## ordered Zr₀.₅Ti₀.₅Te₂ (#10)
LDA results
cell volume V (6 atoms): 160.3 Å³

## Au (R-3m)
PET-OMAD-S (machine-learned potential) results
cell volume V (hexagonal axes, 9 atoms): 152.5 Å³

## Hg2SnGeAs4 (I-42m)
HSE06 results
cell volume V: 430.6 Å³
number of atoms in the cell: 16

## Sr₃Sb₂O₈ (#166)
HISS+SOC results
cell volume V (hexagonal axes, Z = 3): 608.0 Å³

## Lu₂TeO₆ (#19)
r2SCAN results
cell volume V: 472.7 Å³
number of atoms in the cell: 36

## AgTeF6 (P-31c)
r2SCAN results
cell volume V: 288.8 Å³
number of atoms in the cell: 16
volume per atom: 18.05 Å³

## GaIr₄Ti₅ (#123)
r2SCAN results
cell volume V (10 atoms): 150.5 Å³

## 1T-NiLi₂O₂
r2SCAN+U results
cell volume V: 41.55 Å³
number of atoms in the cell: 5

## CuAgTi₂ (#99)
LAK results
cell volume V: 65.34 Å³
number of atoms in the cell: 4

## MnCrTe₂ (#123)
LDA results
cell volume V: 82.74 Å³
number of atoms in the cell: 4

## PtIrScAg (#216)
HSE06 results
cell volume V: 262.3 Å³
number of formula units Z: 4

## K2TeCl4 (I4/mmm)
WC results
cell volume V: 426.6 Å³
number of atoms in the cell: 14

## MoCdTe₂ (#8)
r2SCAN+rVV10 results
cell volume V (Z = 36): 4368 Å³

## Ga₄PAs₂Sb (#38)
GFN1-xTB (tight binding) results
cell volume V: 396.9 Å³
number of formula units Z: 2

## SnPbSSe (#187)
rev-vdW-DF2 results
cell volume V (Z = 2): 285.7 Å³
volume per atom: 35.71 Å³

## Cd3Zn3O2Te4 (Cm)
r2SCAN+D3(BJ) results
cell volume V: 602.3 Å³
number of atoms in the cell: 24
volume per atom: 25.09 Å³

## ordered Hg₀.₂Zn₀.₈S (#82)
r2SCAN+rVV10 results
cell volume V: 408.2 Å³
number of atoms in the cell: 20

## ordered Hg₀.₄Zn₀.₆Se (#160)
Stillinger-Weber (force field) results
cell volume V (hexagonal axes): 743.1 Å³
number of atoms in the cell: 30

## ZrLiNF₂ (#156)
rev-vdW-DF2 results
cell volume V (5 atoms): 60.00 Å³

## Rh₃Ti (#221)
HSE06 results
cell volume V: 54.97 Å³
number of formula units Z: 1

## AuAgHg2 (Pmm2)
MACE-MPA-0 (machine-learned potential) results
cell volume V: 80.98 Å³
number of formula units Z: 1
volume per atom: 20.24 Å³

## Ga₂Pt₂Dy (#129)
r2SCAN results
cell volume V (10 atoms): 182.0 Å³

## Zn4S3Se (Pmn21)
r2SCAN results
cell volume V (16 atoms): 325.4 Å³
volume per atom: 20.34 Å³

## BiSrKI₆ (#149)
r2SCAN+SOC results
cell volume V: 441.4 Å³
number of atoms in the cell: 9
volume per atom: 49.04 Å³

## NiZrGe (#62)
PET-OMAD-S (machine-learned potential) results
cell volume V (12 atoms): 182.6 Å³

## Ga₂Zn₂CuV (#129)
r2SCAN results
cell volume V: 163.3 Å³
number of formula units Z: 2

## MnPtNi₂ (#123)
SOGGA results
cell volume V: 47.92 Å³
number of formula units Z: 1
volume per atom: 11.98 Å³

## La₂O₂ClI (#99)
N12 results
cell volume V: 138.2 Å³
number of formula units Z: 1

## Be3Bi2P4 (P21/m)
r2SCAN+rVV10 results
cell volume V: 1374 Å³
number of formula units Z: 8

## GaLa₂Se (#63)
r2SCAN results
cell volume V (16 atoms): 459.8 Å³

## Tb2CuAuZn2 (Pmc21)
PBE results
cell volume V (12 atoms): 240.0 Å³

## Cu₅Zr (#191)
r2SCAN results
cell volume V: 81.66 Å³
number of atoms in the cell: 6